DFT results

We ran r²SCAN+rVV10 on amorphous Ta83Bi17 oxide (remark: a learned potential made the glass) and found that its ρ is 7.77 g/cc.
When CTeO5 (P-1) is calculated with r²SCAN+rVV10, the mass density is 4.12 g/cc, the ΔE vs. competing phases is 44 meV/atom and the cohesion energy is 4.62 eV atom⁻¹.
We ran r²SCAN+rVV10 on ZrRuF8 (P-1) and found that its mass density is 4.36 g/cc, its ΔE vs. competing phases is 37 meV/atom and its cohesion energy is 4.96 eV atom⁻¹.
We ran r²SCAN+rVV10 on RhSb (Pnma) and found that its mass density is 10.10 g/cc, its ΔE vs. competing phases is -59 meV/atom, its cohesion energy is 4.80 eV atom⁻¹ and its density of states at the Fermi level is 0.36 per eV per atom. Experiment gives RhSb (Pnma) a density of 10.27 g/cm³ (X-ray density).
We ran r²SCAN on Au5Sn (R32) and found that its mass density is 16.6 g/cc. Measurements on Au5Sn (R32) find a density of 17.08 g/cm³ (ζ', hcp).
When Cr5Si (Cmmm) is calculated with r²SCAN, the mass density is 6.50 g/cc.
When NaLi3O2 (P-4m2) is calculated with PBEsol, the mass density is 2.164 g/cc, the mean nearest-neighbor separation is 2.092 Å, the cell length a is 3.451 Å, the lattice parameter c is 4.884 Å and the average O-site bond length (8 nearest neighbors) is 2.116 Å.
When ordered ScMg0.75Zn0.25 (P4/mmm) is calculated with PBEsol, the mass density is 3.09 g/cc, the ΔE vs. competing phases is 15 meV/atom and the density of states at the Fermi level is 1.34 per eV per atom.
We ran PBEsol on Zr2WRe3 (P63/mmc) and found that its mass density is 14.73 g/cc, its ΔE vs. competing phases is 12 meV/atom and its density of states at the Fermi level is 0.96 per eV per atom.
We ran r²SCAN+rVV10 on AgMg2InTe4 (I-42m) and found that its mass density is 4.83 g/cc, its ΔE vs. competing phases is 9 meV/atom and its cohesion energy is 3.09 eV atom⁻¹.
We ran r²SCAN on NbW3Co8 (P-4m2) and found that its mass density is 12.36 g/cc, its mean nearest-neighbor separation is 2.486 Å, its average distance from Nb to its 16 nearest neighbors is 2.818 Å and its average distance from W to its 16 nearest neighbors is 2.802 Å.
We ran HSE06 on CaB2TiO6 (R-3c) and found that its mass density is 3.238 g/cc, its mean nearest-neighbor separation is 1.533 Å, its cell length a is 4.791 Å, its lattice parameter c is 31.82 Å and its average Ti-site bond length (6 nearest neighbors) is 1.953 Å.
When Ag2GeTe3 (Cmc21) is calculated with r²SCAN, the mass density is 5.916 g/cc, the mean nearest-neighbor separation is 2.652 Å, the cell length a is 13.33 Å, the b-axis lattice constant is 7.723 Å, the lattice parameter c is 7.319 Å and the average Ge-site bond length (4 nearest neighbors) is 2.631 Å.
When Ce2Pt3Al5 (Cmc21) (treated as non-magnetic) is calculated with r²SCAN, the mass density is 8.99 g/cc, the cohesion energy is 5.31 eV atom⁻¹ and the density of states at the Fermi level is 0.706 per eV per atom.
When silicon monoselenide (SiSe) (Pnma) is calculated with r²SCAN+rVV10, the mass density is 4.06 g/cc, the ΔE vs. competing phases is 404 meV/atom and the cohesion energy is 3.73 eV atom⁻¹.
When L10 PdAg (P4/mmm) is calculated with r²SCAN, the mass density is 11.12 g/cc, the ΔE vs. competing phases is 16 meV/atom, the cohesion energy is 3.55 eV atom⁻¹ and the density of states at the Fermi level is 0.37 per eV per atom.